First-principles data

We ran HSE06+D3(BJ) on CF5NS2 (P-1) (at 4 GPa) and found that its lowest q = 0 optical phonon frequency ν_opt (minus sign if imaginary) is 55.51 cm-1.

When HfHgCu4 (F-43m) is calculated with r2SCAN, the lowest q = 0 optical phonon frequency ν_opt (minus sign if imaginary) is 106.9 cm-1.

When Pd2Al (C2/m) is calculated with PET-OMAD-S (machine-learned potential), the lowest q = 0 optical phonon frequency ν_opt (minus sign if imaginary) is 84.48 cm-1.

We ran CHGNet 0.3.0 (machine-learned potential) on fluorite-type AuIn2 (uniaxially strained by +1.5% along [110]) and found that its lowest q = 0 optical phonon frequency ν_opt (minus sign if imaginary) is 60.43 cm-1.